Simulation summary

Compound; Space group; System; Theory; Remark; Result
Al4BaO7; Pmn21; Ti incorporated on the Al sublattice, 4b site (0.12, 0.68, 0.48), under growth conditions most favorable to the defect; r2SCAN with HSE06 band edges; -; "formation energy in the +1 charge state with the Fermi level at the valence band maximum -3.49 eV; formation energy in the -1 charge state with the Fermi level at the valence band maximum 7.33 eV"
Na2CaZrSi2O7F2; P21/c; Cl on O's site, site 4e at 0.13 0.52 0.23, in the growth that favours it most; r2SCAN with HSE06 band edges; further charges may be stable; formation energy in the +1 charge state with the Fermi level at the valence band maximum -2.07 eV
Ga2Cu2SeS3; C2; Ga antisite on the Cu site, under the most favorable growth conditions for the defect; r2SCAN with HSE06 band edges; further charges may be stable; "formation energy in the +2 charge state with the Fermi level at the valence band maximum -0.39 eV; formation energy in the 0 charge state with the Fermi level at the valence band maximum 2.21 eV"
Ta3In2Cl9; C2/m; Cl vacancy, 4i site, fractional coordinates 0.27, 0, 0.3, growth regime where this defect forms most readily; r2SCAN+rVV10 with HSE06 band edges; -; formation energy in the +1 charge state with the Fermi level at the valence band maximum 0.63 eV
C8H14ClGaN6S2; P-1; Ga vacancy, in equilibrium with the phases into which the crystal would decompose; r2SCAN+rVV10 with HSE06 band edges; -; "formation energy in the 0 charge state with the Fermi level at the valence band maximum 3.59 eV; formation energy in the -1 charge state with the Fermi level at the valence band maximum 4.38 eV"
Lu2O2(O2); C2/m; interstitial H, in equilibrium with the phases into which the crystal would decompose; r2SCAN with HSE06 band edges; -; "formation energy in the +1 charge state with the Fermi level at the valence band maximum -0.06 eV; formation energy in the 0 charge state with the Fermi level at the valence band maximum 2.35 eV; formation energy in the -1 charge state with the Fermi level at the valence band maximum 4.51 eV"
Ba2BO3Br; P-3m1; O interstitial, under the most favorable growth conditions for the defect; r2SCAN with HSE06 band edges; further charges may be stable; "formation energy in the 0 charge state with the Fermi level at the valence band maximum 2.09 eV; formation energy in the -1 charge state with the Fermi level at the valence band maximum 4.00 eV; formation energy in the -2 charge state with the Fermi level at the valence band maximum 6.24 eV"
Mo10Ag6O33; P-1; C incorporated on the O sublattice, 2i site at (0.19, 0.18, 0.52), in equilibrium with the host's decomposition products; r2SCAN with HSE06 band edges; -; "formation energy in the +2 charge state with the Fermi level at the valence band maximum 3.98 eV; formation energy in the +1 charge state with the Fermi level at the valence band maximum 5.61 eV; formation energy in the -1 charge state with the Fermi level at the valence band maximum 10.10 eV; formation energy in the -2 charge state with the Fermi level at the valence band maximum 11.95 eV"
CuCaSb; P63/mmc; H interstitial, under the most favorable growth conditions for the defect; r2SCAN with HSE06 band edges; -; "formation energy in the 0 charge state with the Fermi level at the valence band maximum 0.70 eV; formation energy in the -1 charge state with the Fermi level at the valence band maximum 0.71 eV"
Mg2Cd2TeSe3; C2; Se vacancy, site 4c at 0.25 0.24 0.26, in the growth that favours it most; r2SCAN+rVV10 with HSE06 band edges; further charges may be stable; "formation energy in the +2 charge state with the Fermi level at the valence band maximum -0.44 eV; formation energy in the 0 charge state with the Fermi level at the valence band maximum 2.02 eV"
ZnCu2SiTe3S; Cm; Mg incorporated on the Cu sublattice, under the most favorable growth conditions for the defect; r2SCAN with HSE06 band edges; -; "formation energy in the +1 charge state with the Fermi level at the valence band maximum 0.77 eV; formation energy in the 0 charge state with the Fermi level at the valence band maximum 1.85 eV; formation energy in the -1 charge state with the Fermi level at the valence band maximum 3.56 eV"
wadeite (ZrK2Si3O9); -; Zr antisite on the Si site, under the most favorable growth conditions for the defect; r2SCAN with HSE06 band edges; further charges may be stable; "formation energy in the 0 charge state with the Fermi level at the valence band maximum 2.09 eV; formation energy in the -4 charge state with the Fermi level at the valence band maximum 27.77 eV"
Mg2InPN4; Pmn21; Li on Mg's site, in equilibrium with the phases into which the crystal would decompose; r2SCAN with HSE06 band edges; further charges may be stable; "formation energy in the +1 charge state with the Fermi level at the valence band maximum 2.39 eV; formation energy in the 0 charge state with the Fermi level at the valence band maximum 1.67 eV; formation energy in the -1 charge state with the Fermi level at the valence band maximum 2.61 eV"
Ca4LaO(BO3)3; Cm; La on Ca's site, site 4b at 0.13 0.32 0.34, in the growth that favours it most; r2SCAN with HSE06 band edges; further charges may be stable; formation energy in the +1 charge state with the Fermi level at the valence band maximum -3.69 eV
AlMg2CuSe4; I-42m; N incorporated on the Se sublattice, under the most favorable growth conditions for the defect; r2SCAN with HSE06 band edges; further charges may be stable; "formation energy in the 0 charge state with the Fermi level at the valence band maximum 2.84 eV; formation energy in the -1 charge state with the Fermi level at the valence band maximum 3.58 eV"
Zn2Te3O8; C2/c; C incorporated on the O sublattice, 8f (0.24, 0.52, 0.46), growth conditions giving the lowest defect formation energy; r2SCAN with HSE06 band edges; further charges may be stable; formation energy in the -2 charge state with the Fermi level at the valence band maximum 10.99 eV